{"compound": "IrRu", "space_group": "P-3m1, no. 164", "method": "PBEsol", "unit cell volume (Z = 2) [Å³]": 54.86, "volume per atom [Å³]": 13.71}
{"compound": "rock-salt scandium mononitride", "method": "PBEsol", "unit-cell volume [Å³]": 89.47, "number of formula units Z": 4, "volume per atom [Å³]": 11.18}
{"compound": "ilmenite-type ZnSiO3", "space_group": "R-3", "method": "HSE06", "volume of the conventional unit cell (hexagonal axes) [Å³]": 269.2, "number of formula units Z": 6}
{"compound": "Zr2GeSiO8", "space_group": "R3m, no. 160", "method": "PET-OMat-S (machine-learned potential)", "cell volume (hexagonal axes, 36 atoms) [Å³]": 896.1}
{"compound": "AlNiO2", "space_group": "C2/m, no. 12", "method": "r2SCAN", "unit cell volume (Z = 4) [Å³]": 156.2}
{"compound": "NiCoW2", "space_group": "Pmmm, no. 47", "method": "PBEsol", "unit cell volume (4 atoms) [Å³]": 51.37}
{"compound": "CsSnI3", "space_group": "R3m", "method": "PBEsol", "remark": "doubtful: the k-mesh, or the interpolation on it, may be too coarse", "volume of the conventional unit cell (hexagonal axes) [Å³]": 701.3, "number of formula units Z": 3}
{"compound": "VTaCsO5", "space_group": "C2/m, no. 12", "method": "r2SCAN", "unit cell volume [Å³]": 495.0, "number of atoms in the cell": 32}
{"compound": "CoIr3Ru2", "space_group": "Amm2, no. 38", "method": "PBEsol", "conventional cell volume (Z = 2) [Å³]": 159.2}
{"compound": "GaAlIn6N8", "space_group": "Cm, no. 8", "method": "PET-OMat-S (machine-learned potential)", "unit cell volume (32 atoms) [Å³]": 388.7, "volume per atom [Å³]": 12.15}
{"compound": "Sc3SbS", "space_group": "Pnma", "method": "r²SCAN+rVV10", "conventional cell volume (Z = 4) [Å³]": 412.4}
{"compound": "ZnHg2Tl2S4", "space_group": "Ibam, no. 72", "method": "r²SCAN+rVV10", "unit cell volume (Z = 4) [Å³]": 884.2}
{"compound": "Bi2CN2O2", "space_group": "P-3m1, no. 164", "method": "HSE06", "unit cell volume (Z = 1) [Å³]": 108.9, "volume per atom [Å³]": 15.55}
{"compound": "Co8H3", "space_group": "Pbam", "method": "r2SCAN", "cell volume (Z = 2) [Å³]": 181.7, "volume per atom [Å³]": 8.260}
{"compound": "Mn3KO6", "space_group": "Cmcm, no. 63", "method": "r2SCAN", "unit cell volume [Å³]": 556.0, "number of atoms in the cell": 40, "volume per atom [Å³]": 13.90}
{"compound": "SnRhFe2", "space_group": "F-43m, no. 216", "method": "r2SCAN", "unit cell volume (Z = 4) [Å³]": 229.8, "volume per atom [Å³]": 14.36}